We ran revPBE on trigonal SbCuS2 (No. 156) and found that its hole eff. mass (directional harmonic avg.) is 0.658 m_0.